DFT results

| formula | space group | system | theory | median MFP of heat-carrying phonons [nm] | thermal-conductivity-weighted median phonon group velocity [km s⁻¹] | median relaxation time τ of the heat carriers [ps] |
|---|---|---|---|---|---|---|
| orthorhombic perovskite NdScO₃ | - | for T = 600 K | DFT (r2SCAN) | 31 | 3.2 | 7.3 |
| rhombohedral LaAl₃(BO₃)₄ | R32 | for T = 300 K | DFT (r2SCAN) | 24 | 3.4 | 6.9 |
| HfSnS3 | Pnma | at 300 K | r2SCAN+rVV10 | 21 | 1.7 | 11 |
| tetragonal Ba₄Bi₂O | I4mm | for T = 300 K | r2SCAN+rVV10 | 15 | 1.5 | 10 |
| MgFe2O4 | Fd-3m | at 300 K | r2SCAN+U | 150 | 4.3 | 35 |
| rhombohedral Mg₄SnSi | R-3m | for T = 600 K | DFT (r2SCAN) | 15 | 2.8 | 5.2 |
| Cr2(PO4)(P2O7) | C2/c | at 600 K | r2SCAN+U | 21 | 3.9 | 4.8 |
| orthorhombic InAl₄S₇ | Pmn2₁ | for T = 300 K | DFT (r2SCAN) | 89 | 2.1 | 37 |